Computed values

Compound & Symmetry & Method & Volume of the unit cell [Å³] & Number of atoms in the cell & Volume per atom [Å³] \\
\hline
Pb2GeSe3 & C2/m & OFR2 & 315.2 & 12 & 26.27 \\